Computed values

We ran r2SCAN + spin-orbit coupling on p-type transport in calcium amide (Ca(NH₂)₂) in P2₁/c and found that its peak relaxation-time-normalized power factor at 300 K is 28 ×10¹⁰ W/(m K² s), its peak relaxation-time-normalized power factor at 600 K is 53 ×10¹⁰ W/(m K² s) and its peak relaxation-time-normalized power factor at 900 K is 60 ×10¹⁰ W/(m K² s).
When 75.8SnO₂-24.2In₂O₃ glass (mol%) is calculated with DFT (r2SCAN) (remark: a learned potential made the glass), the ε(0) is 17.022.
We ran DFT (r2SCAN) on the yttrium molybdenum silicide YMoSi in Pnma and found that its average volume of yttrium atoms by Bader partitioning is 15.1 Å^3, its average volume of molybdenum atoms by Bader partitioning is 20.3 Å^3 and its average volume of silicon atoms by Bader partitioning is 22.1 Å^3.
When K3Na2Ag3Sn4O12 in C2/m is calculated with DFT (r2SCAN), the total magnetic moment per atom is 0.0 μ_B/atom.
When rubidium copper trichloride (RbCuCl₃) in C2/c is calculated with r2SCAN + spin-orbit coupling, the m_L(Cu) with the spin axis along [0.88 0 1] is 0.022 μB and the μ_orb of Cu (spins ∥ b) is 0.039 μB.
When the barium nickel plutonium oxide BaNiPuO₆ in C2/c is calculated with r2SCAN+U, the number of 5f electrons per plutonium atom in filled states is 4.7, the occupied Pu 5f band center relative to the valence band maximum is -2.07 eV, the number of 2p electrons per oxygen atom in filled states is 4.7 and the occupied O 2p band center relative to the valence band maximum is -2.48 eV.
We ran DFT (r2SCAN) on sodium peroxide (Na₂O₂) in P6̄2m (temp. 300 K) and found that its force from third-order IFCs as % of that from second-order IFCs at classical thermal displacements is 29, its four-phonon scattering as a percentage of all scattering of heat-carrying phonons is 14 and its off-diagonal contribution to lattice thermal conductivity in percent is 12.
When the (100) surface of CsLiPbSe2 in C2/m (7.6 Å film) is calculated with DFT (PBEsol), the calculated electronic band gap is 1.6 eV.
When Ba₂Cu₂In intermetallic in Cmmm is calculated with DFT (r2SCAN), the imaginary dielectric function ε_2 (interband only) at 3 eV is 7.5 and the imaginary dielectric function ε_2 (interband only) at 5 eV is 3.1.
When CaSn4Te5 in Immm is calculated with HSE06 + spin-orbit coupling, the intrinsic Seebeck coefficient at 300 K is 148 μV K⁻¹, the intrinsic Seebeck coefficient at 600 K is 83 μV K⁻¹ and the intrinsic Seebeck coefficient at 900 K is 66 μV K⁻¹.
We ran DFT (r2SCAN) on Sc₃Ir₄Al₈ intermetallic in Fm3̄m and found that its imaginary dielectric function ε_2 (interband only) at 0.5 eV is 106, its imaginary dielectric function ε_2 (interband only) at 0.75 eV is 44, its imaginary dielectric function ε_2 (interband only) at 1 eV is 23, its imaginary dielectric function ε_2 (interband only) at 1.25 eV is 18, its imaginary dielectric function ε_2 (interband only) at 1.5 eV is 16 and its imaginary dielectric function ε_2 (interband only) at 2 eV is 13.
When the calcium platinum aluminum silicide Ca₂Pt₃Al₄Si in P4̄m2 is calculated with DFT (r2SCAN), the DOS(E_F) is 0.42 per eV per atom.
We ran r2SCAN+rVV10 on BaSr2CaSb2O in I4mm and found that its Pugh's ratio B/G is 1.56, its longitudinal speed of sound is 3.93 km s⁻¹, its transverse sound velocity is 2.31 km s⁻¹, its average sound velocity is 2.56 km s⁻¹, its T_D is 243 K and its minimum lattice thermal conductivity is 0.48 W/mK.
We ran DFT (r2SCAN) on Zr₂FeCu intermetallic in Fm3̄m and found that its magnetic moment at the Zr site is -0.40 μB, its magnetic moment at the Fe site is 1.81 μB and its magnetic moment at the Cu site is -0.08 μB.
When the thallium cadmium nickel fluoride Tl₂CdNiF₆ in Fm3̄m is calculated with hybrid DFT (HSE06), the size of the largest magnetic moment inside any nickel atomic sphere is 1.76 μB.
We ran DFT (r2SCAN) on a (101)-oriented surface of erbium rhodium silicide ErRh₂Si₂ in I4/mmm (outermost layer half a plane of Er, subsurface Rh) and found that its out-of-plane displacement of outer erbium atoms (positive away from the slab centre) is -0.30 angstrom.